monoclinic RbNaSrCl$_{4}$ [P2$_{1}$/m] was studied in r²SCAN+rVV10, where its energy above hull equals 100 meV/atom, its cohesive energy equals 3.74 eV/atom and its density equals 2.63 g/cm³.